According to r²SCAN, NiCu in P63/mmc has a magnetic moment of 0.0 Bohr magnetons per atom.

At the r²SCAN level, La-1111 (LaFeAsO) in P4/nmm (evaluated at temperature T = 600 K) shows a lattice contribution to the thermal conductivity of 5.2 W m⁻¹ K⁻¹, a lattice thermal conductivity without isotope scattering of 5.2 W m⁻¹ K⁻¹, a κ_lat (grain size 100 nm) of 3.8 W m⁻¹ K⁻¹, a lattice component of thermal diffusivity of 2.4 mm²/s, a C_V per unit volume of 2.20 MJ/(m³ K) and an anharmonic linewidth/frequency (heat-capacity-weighted, %) of 2.8.

At the r²SCAN level, Fe2CoAl in Pmmm shows a L* value of 77, an a* coordinate in CIELAB color space of 2, a CIELAB b* (+ yellow, − blue) of 0.00 and a chroma C* of 2.

According to spline MEAM (force field), alpha-Ti in P63/mmc (+1% uniaxial strain along [0001]) has a strain-induced change in total energy of 0.783 meV atom⁻¹ and a uniaxial stress (tension positive) of 1.437 GPa.

According to SevenNet-0 (machine-learned potential), ordered TiSi0.5Ge0.5O4 in I-4m2 (cell parameters taken from Hf2SiGeO8) has a lowest q = 0 optical phonon frequency ν_opt (minus sign if imaginary) of -135.8 cm-1.

According to r²SCAN+rVV10, GaSnBi in I4mm has a formation energy of 0.2 eV atom⁻¹.

According to r²SCAN, ZrIr3Al2 in P4/mmm has a DOS at the Fermi level of 0.27 per eV per atom.

At the r²SCAN+rVV10 with HSE06 band edges level, a film of bismuth oxyselenide (103) on gallium arsenide (110) shows a valence band lineup (film measured from the substrate) of -0.894 eV and a conduction band lineup (film measured from the substrate) of -1.25 eV.

According to r²SCAN shifted to the HSE06 gap, Ba2CuF7 in C2/c has a long-wavelength index of refraction of 1.63, a high-frequency dielectric constant of 2.65, a refractive index n (λ = 589 nm) of 1.67, a birefringence in the long-wavelength limit of 0.198, a birefringence (λ = 589 nm) of 0.243 and an Abbe no. of 16.

According to r²SCAN, EuGd(PO4)2 in I-4m2 has a m(Eu) of 5.96 μB and a m(Gd) of 6.89 μB.

At the r²SCAN level, Ti2AgZn in P4/mmm shows a volume-specific absorption cross-section σ_abs/V of a small sphere in H₂O (400–700 nm) of 17 μm²/μm³ and a volume-specific absorption cross-section σ_abs/V of a small sphere in H₂O (700–1350 nm) of 6.8 μm²/μm³.

According to r²SCAN, BaAl3Si in I4mm has an atomic volume of 22 Å3/atom.